When rhombohedral magnesium selenide [R3m] (+0.8% axial strain in the [1-100] direction) is calculated with GGA-PBEsol, the lowest q = 0 optical phonon frequency ν_opt (minus sign if imaginary) is 47.50 1/cm, the isotropic average of the lattice thermal conductivity tensor at room temperature is 13.41 W/m-K, the 300 K lattice thermal conductivity (LTC) transverse to the c axis is 13.83 W/m-K, the lattice thermal conductivity parallel to c (300 K) is 12.57 W/m-K and the mean κ_lat of the monoisotopic crystal at room temperature is 14.27 W/m-K. We ran HSE06 + spin-orbit coupling on tetragonal CuGa2AsSe2 [I-4m2] and found that its intrinsic thermopower at 600 K is -485 μV K⁻¹ and its intrinsic thermopower at 900 K is -315 μV K⁻¹. When cubic CrNi2In [Pm-3m] is calculated with MACE-MPA-0 (machine-learned potential), the lowest q = 0 optical phonon frequency ν_opt (minus sign if imaginary) is 67.08 1/cm. When tetragonal Mg3AuZn2 [P4/mmm] is calculated with DFT-LDA, the DOS near EF (about ±0.4 eV) is 0.284 states/eV per atom. We ran r2SCAN+rVV10 on the triclinic TlTeS(10-1) surface [P1] and found that its surface energy per unit area is 0.33 J/m². When orthorhombic gadolinium scandium oxide [Imma] is calculated with r2SCAN shifted to the HSE06 gap, the E_onset (direct absorption, α = 1/μm) is 5.60 eV, the calculated blueshift of the absorption onset from the bandgap is 0.26 eV, the E_onset (direct absorption, α = 10/μm) is 5.82 eV, the optical absorption coefficient for vertical transitions at a wavelength of 589 nm is 0.00 per μm and the ideal solar cell efficiency η (thickness L = 0.5 μm, direct absorption) is 0.0 %. When triclinic C8H10Cd2N4O10S [P-1] is calculated with r2SCAN+rVV10, the principal component of the electric field gradient at the sulfur site is -0.66 ×10²¹ V/m², the asymmetry parameter η of the S EFG tensor is 0.49, the magnitude of e²qQ/h at the S site is 1.10 MHz and the S NQR frequency ν_NQR (highest line) is 0.573 MHz. When SnCuP [P-62m] is calculated with PET-OMAD-S (machine-learned potential), the heat of formation is 0.12 eV per atom. When Y2MgCu16 [R3m] is calculated with r2SCAN meta-GGA, the principal component of the electric field gradient at the magnesium site is 0.69 ×10²¹ V/m², the asymmetry parameter η of the Mg EFG tensor is 0.00, the magnitude of e²qQ/h at the Mg site is 3.33 MHz and the Mg NQR frequency ν_NQR (highest line) is 0.998 MHz. When the tetragonal Zr5Ru(110) surface [P4/mmm] (9.2 Å thick film) is calculated with r2SCAN+D3(BJ), the surface energy per unit area is 1.93 J/m². When a tungsten substitutional on hafnium complexed with a hafnium monovacancy in m-hafnium(IV) oxide is calculated with PBE0 (remark: the host may rearrange around W_Hf–v_Hf(+1); W_Hf–v_Hf can rearrange into a lower defect), the charge-state transition level (+/2-) referenced to the VBM is 1.93 eV. When trigonal SnMo2Se4Te2 [P3m1] is calculated with r2SCAN+rVV10, the heat of formation is -0.32 eV per atom. When orthorhombic MgScNi [Cmcm] is calculated with r2SCAN meta-GGA, the electron-phonon coupling constant λ is 0.366 and the mean free path of electrons at room temperature is 5.843 nm. When LaY2Pt2AgIn3 [Amm2] is calculated with r2SCAN meta-GGA, the principal component of the electric field gradient at the silver site is 4.42 ×10²¹ V/m² and the asymmetry parameter η of the Ag EFG tensor is 0.16. We ran r2SCAN meta-GGA on orthorhombic Y6NiCu2 [Immm] and found that its avg. Bader charge (Y) is 1.03 e, its avg. Bader charge (Ni) is -2.60 e and its avg. Bader charge (Cu) is -1.79 e. When electrons in PtSnTe [Pca21] is calculated with HSE06 + spin-orbit coupling, the Seebeck coefficient α for a doping density of 1e+18/cm³ at 900 K is 64 μV K⁻¹, the Seebeck coefficient α for a doping density of 1e+19/cm³ at 900 K is 23 μV K⁻¹, the Seebeck coefficient α for a doping density of 1e+20/cm³ at 900 K is -161 μV K⁻¹ and the Seebeck coefficient α for a doping density of 1e+21/cm³ at 900 K is -90 μV K⁻¹. When La2CuGe3 [Fmmm] is calculated with r2SCAN meta-GGA, the σ_abs/V for a small spherical nanoparticle in water at λ = 400–700 nm is 14 μm²/μm³ and the σ_abs/V for a small spherical nanoparticle in water at λ = 700–1350 nm is 4.6 μm²/μm³. When hexagonal barium aluminum borate difluoride [P-62c] is calculated with r2SCAN meta-GGA, the principal component of the electric field gradient at the oxygen site is 6.52 ×10²¹ V/m², the asymmetry parameter η of the O EFG tensor is 0.29, the magnitude of e²qQ/h at the O site is 4.04 MHz, the O NQR frequency ν_NQR (highest line) is 1.19 MHz, the principal component of the electric field gradient at the fluorine site is 4.66 ×10²¹ V/m² and the asymmetry parameter η of the F EFG tensor is 0.00. We ran r2SCAN+rVV10 on trigonal TlSb3F18 [P-3] and found that its electron band mass is 1.20 m0. When trigonal CsBiMgI6 [P312] is calculated with r2SCAN+rVV10, the electron band mass is 1.50 m0. We ran r2SCAN meta-GGA on cubic Y12Co6Cu [Im-3] (remark: metallic, and in good metals electrons carry most of the heat) and found that its B/G ratio is 2.02, its longitudinal acoustic velocity is 3.89 km/s, its transverse sound velocity is 2.12 km/s, its average sound velocity is 2.37 km/s, its θD is 246 K and its κph,min is 0.55 W/m-K. We ran r2SCAN+rVV10 with HSE06 band edges on Pt on Te's site in PtTeSe4 [C2/m] (in the growth that favours it most) and found that its formation energy (EF = Eg/2) is -0.09 eV. When triclinic CuSn(NH3)2(OH)6 [P-1] is calculated with r2SCAN+rVV10, the stiffness coefficient c24 is 8.3 GPa, the stiffness coefficient c25 is -5.2 GPa, the stiffness coefficient c26 is -1.3 GPa, the stiffness coefficient c34 is -5.9 GPa, the stiffness coefficient c35 is 14.0 GPa and the stiffness coefficient c36 is -4.2 GPa. When monoclinic Cs3P2 [C2/c] is calculated with HSE06 hybrid DFT, the calculated min. direct gap is 0.32 eV.